DFT results

CAM-B3LYP gives LiSr2NS (P4/mmm) a calculated bandgap energy of 4.1 eV.
HSE06 predicts that Au3Zn2CuSi2Te8 (P-4) has a calculated bandgap energy of 0.9 eV.
M05 gives BeZnTe2 (P3m1) (-2.25% biaxial strain in the (0001) plane) a calculated bandgap energy of 3.2 eV.
HSE06 gives AlPd2Hf2Sb (I-42d) a calculated bandgap energy of 0.7 eV.
Experiment gives Pt5La (CaCu5 type, P6/mmm) a band gap of 0 eV (a metal, no gap). HISS gives Pt5La (Cmmm) a calculated bandgap energy of 0.0 eV.
HSE06 gives GaPdF5 (Immm) a calculated bandgap energy of 3.4 eV.
HSE06 predicts that Fe3NbTe4 (P-43m) (remark: doubtful) has a calculated bandgap energy of 1.2 eV.
HSE06 gives NpAg2O4 (C2/m) a calculated bandgap energy of 2.5 eV.
HISS+SOC predicts that W2Mo2Si7Ge (I4mm) has a calculated bandgap energy of 0.0 eV.
r²SCAN predicts that rocksalt ScO has a calculated bandgap energy of 0.0 eV.
HSE06 predicts that Al3InP4 (P63mc) has a calculated bandgap energy of 2.3 eV.
HSE06 gives ScAsSe2S (P63/m) a calculated bandgap energy of 1.6 eV.
HSE06 gives Mo2W3Nb(001) surface (Imma) (9.0 Å slab) a calculated bandgap energy of 0.0 eV.
HSE06 gives SnThNa2Se4 (P2/m) a calculated bandgap energy of 1.5 eV.
PBEsol+DMFT gives Ni3Co3Mo4 (P3m1) a calculated bandgap energy of 0.0 eV.
HSE06 predicts that CdCs2I3Cl (Immm) has a calculated bandgap energy of 2.8 eV.